Calculations on Nb3W2Mo2 intermetallic (R-3m) with DFT (r2SCAN) yield an ε_1 at 633 nm of -4.5 and an imaginary part of the dielectric constant at a wavelength of 633 nm of 26.
With DFT (r2SCAN), we obtain for In3GaO6 (R-3) a crystal density of 6.93 g cm⁻³, an energy above the convex hull of competing phases of 19 meV atom⁻¹ and a cohesive energy of the solid of 4.57 eV atom⁻¹.
With r2SCAN+U, we obtain for the actinium aluminum vanadium oxide Ac3Al2VO9 (P-3m1) an E_hull of 3 meV atom⁻¹, a crystal density of 8.68 g cm⁻³ and a ΔH_f (incl. SOC) of -3.536 eV atom⁻¹.
Calculations on MoFe2GaN (P4/mmm) with DFT (r2SCAN) yield a net magnetization of 0.81 μB per atom.
With r2SCAN+rVV10, we obtain for BaCaHgBi2 intermetallic (Cmc21) an electric field gradient (EFG) V_zz at barium nuclei of 2.05 ×10²¹ V/m², a Ba quadrupolar asymmetry parameter η_Q of 0.49, a Ba NQCC (absolute value) of 11.7 MHz, a maximum barium nuclear quadrupole resonance (NQR) frequency of 6.07 MHz, an electric field gradient (EFG) V_zz at calcium nuclei of 0.98 ×10²¹ V/m² and a Ca quadrupolar asymmetry parameter η_Q of 0.28.
With r2SCAN+SOC, we obtain for CaGeF4 (Amm2) a spin splitting ΔE_VB of 0.00 meV, a conduction-band spin splitting Δ_c of 0.00 meV and a linear spin-splitting coefficient of the conduction band of 0.07 eV Å.
Calculations on the barium gallium germanide Ba2Ga3Ge (Fmmm) with DFT (r2SCAN) yield an atomic volume of 28.3 Å³/atom.
With DFT (r2SCAN), we obtain for NiRuPt6 (C2/m) a computed band-gap energy (incl. SOC) of 0.00 eV.
Calculations on V4NiRu5 intermetallic (P4/mmm) with DFT (r2SCAN) yield an ε_1 at 633 nm of 7.8 and an imaginary part of the dielectric constant at a wavelength of 633 nm of 41.
Calculations on W on Sb's site in BaNbSbO6 (P-31c) with DD-RSH-CAM (remark: further charges may be stable) yield a transition level ε(+1/0) measured from the VBM of 4.69 eV, a transition level ε(+1/0) measured down from the CBM of 1.25 eV, a transition level ε(0/-1) measured from the VBM of 5.68 eV and a transition level ε(0/-1) measured down from the CBM of 0.26 eV.
With r2SCAN+U, we obtain for V8O15 (P-1) a Pugh ratio (K/G) of 2.03, a longitudinal acoustic velocity of 8.60 km s⁻¹, a shear sound velocity of 4.69 km s⁻¹, an average speed of sound of 5.23 km s⁻¹, a Debye characteristic temperature of 721 K and a κ_L,min of 2.1 W/(m·K).
Calculations on Sc2MgZrC (P4/mmm) with DFT (r2SCAN) yield an electric field gradient (EFG) V_zz at scandium nuclei of -8.70 ×10²¹ V/m², a Sc quadrupolar asymmetry parameter η_Q of 0.17, a Sc NQCC (absolute value) of 46.3 MHz, a maximum scandium nuclear quadrupole resonance (NQR) frequency of 9.89 MHz, an electric field gradient (EFG) V_zz at magnesium nuclei of 0.10 ×10²¹ V/m² and a Mg quadrupolar asymmetry parameter η_Q of 0.00.
With r2SCAN shifted to the HSE06 gap, we obtain for Rb3B12H12I (R-3m) an ordinary index n_o at 589 nm (E ⊥ c) of 1.80 and a refractive index for 589 nm light polarised parallel to the c-axis of 1.79.
With r2SCAN+U, we obtain for NiPO4 (Cmcm) a closest P–O contact distance of 1.54 Å and a closest Ni–O contact distance of 1.95 Å.
Calculations on Ti3B4 (Immm) with DFT (r2SCAN) yield an electron–phonon mass-enhancement parameter λ of 0.22, a share of the total EPC constant due to the three lowest-frequency phonon branches of 27 %, a T_c of 0.00 K, an anisotropic superconducting transition temperature of 0.00 K, a phonon-enhanced Sommerfeld coefficient of 6.0 mJ/(K² mol of formula units) and a N_↑(E_F) + N_↓(E_F) of 0.30 per eV per atom.
Calculations on body-centered cubic Nb with DFT (r2SCAN) yield a computed energy gap of 0.00 eV. When Nb (Im-3m) is measured, the band gap is 0 eV (a metal, no gap).
With r2SCAN+rVV10, we obtain for Sr4As2N (I4/mmm) an interband contribution to ε_2 at 3 eV of 3.3 and an interband contribution to ε_2 at 5 eV of 8.0.
Calculations on InMoO4 (Cmmm) (at 300 K) with r2SCAN+U yield an intragranular κ_lat along the a axis (grain size 100 nm) of 11 W/(m·K), a b-axis κ_ph within one 100 nm crystallite of 7.0 W/(m·K) and a lattice contribution to the thermal conductivity along c within one grain of size 100 nm of 19 W/(m·K).
Calculations on the lanthanum magnesium tantalum nitride LaMg2TaN4 (Pmn21) with DFT (r2SCAN) yield a closest Ta–N contact distance of 1.94 Å, a closest Mg–N contact distance of 2.08 Å and a closest La–N contact distance of 2.38 Å.
Calculations on BaMg2Ga6 intermetallic (Immm) with DFT (r2SCAN) yield a computed energy gap of 0.00 eV.
Calculations on Zn3BeO4 (Pmn21) (at 600 K) with DFT (r2SCAN) yield a κ_L,a of 7.9 W/(m·K), a lattice contribution to the b-axis thermal conductivity of 7.3 W/(m·K) and a κ_L along c of 9.2 W/(m·K).
Calculations on Co6NiPt5 intermetallic (Immm) with r2SCAN+SOC yield a magneto-crystalline anisotropy energy density K_MCA of 2.49 MJ/m³, an anisotropy field B_a of 5.6 T, a magnetic hardness parameter √(K/(μ₀M_s²)) of 1.57, a BH_max limit of 250 kJ/m³ and a magnetization due to electron spin of 1.12 T.
With r2SCAN+rVV10, we obtain for the strontium promethium silver telluride SrPmAgTe3 (P21/m) an Ag 4d electron count per atom (filled states) of 9.9, a VBM-referenced center of mass of the occupied Ag 4d partial DOS of -4.19 eV, a Pm 5d electron count per atom (filled states) of 2.0, a Te 5s electron count per atom (filled states) of 1.8, a VBM-referenced center of mass of the occupied Te 5s partial DOS of -10.68 eV and a Te 5p electron count per atom (filled states) of 4.9.
With DFT (r2SCAN), we obtain for SmPdGa intermetallic (Pnma) an electric field gradient (EFG) V_zz at palladium nuclei of 11.8 ×10²¹ V/m², a Pd quadrupolar asymmetry parameter η_Q of 0.18, a Pd NQCC (absolute value) of 188 MHz, a maximum palladium nuclear quadrupole resonance (NQR) frequency of 56.0 MHz, an electric field gradient (EFG) V_zz at gallium nuclei of 5.84 ×10²¹ V/m² and a Ga quadrupolar asymmetry parameter η_Q of 0.25.
With r2SCANh, we obtain for Cu2AuPSe4 (I-42m) an atomic volume of 21.5 Å³/atom.
With r2SCAN+U, we obtain for NiPtF6 (Fm-3m) a computed lowest direct bandgap of 2.21 eV and a computed band-gap energy (incl. SOC) of 1.98 eV.
With r2SCAN+rVV10, we obtain for the potassium yttrium scandium selenide K3Y2ScSe6 (C2/m) an E_hull of 7 meV atom⁻¹, a cohesive energy of the solid of 4.65 eV atom⁻¹ and a crystal density of 4.08 g cm⁻³.
Calculations on the potassium actinium hafnium oxide K2Ac2Hf3O10 (I4/mmm) with DFT (r2SCAN) yield a formation energy of -3.45 eV atom⁻¹.
With DFT (PBEsol), we obtain for K2LaBiS4 (P2/m) a min. optical phonon freq. at Γ (imag. as negative) of 46.79 1/cm, a mean electronic dielectric constant ε_∞ of 6.026 and an orientationally averaged refractive index in the long-wavelength limit of 2.455.
Calculations on YAu3Al3 intermetallic (P21/m) with DFT (r2SCAN) yield an electronic DOS at the Fermi energy of 0.36 per eV per atom.
Calculations on Nb2CoNi3 intermetallic (P63/mmc) with SevenNet-l3i5 (machine-learned potential) yield a min. optical phonon freq. at Γ (imag. as negative) of 75.13 1/cm.
With r2SCAN+rVV10, we obtain for the (100) face of niobium telluride NbTe4 (P4/mcc) a specific surface energy of 0.27 J m-2.